Simulation summary

We ran r2SCAN on GaB4As5 (space group I-4) and found that its net magnetic moment per formula unit is 0.00 μB.
When cristobalite-type BPO₄ (space group I4̄) is calculated with rev-vdW-DF2, the net magnetic moment per formula unit is 0.00 μB.
When Sc3TiMnP5 (space group Pm) is calculated with r2SCAN+rVV10 (remark: the magnetic order is undecided), the net magnetic moment per formula unit is 3.71 μB.
We ran r2SCAN on the Rh-Pt-Zn compound RhPtZn₂ (space group Fm3̄m) and found that its net magnetic moment per formula unit is 0.00 μB.
When Rb₂NaVO₄ (rubidium sodium vanadium oxide) (space group P2₁/m) is calculated with r2SCAN, the net magnetic moment per formula unit is 0.00 μB.
When MoVS4 (space group P-6m2) is calculated with TPSS, the net magnetic moment per formula unit is 0.84 μB.
We ran r2SCAN on YNi4Si2 (space group P42/mnm) and found that its net magnetic moment per formula unit is 0.00 μB.
We ran r2SCAN on the Mn-Ni-Pd-Cu compound Mn₄NiPd₅Cu₂ (space group I4/mmm) (remark: another spin order may be lower) and found that its net magnetic moment per formula unit is 18.61 μB.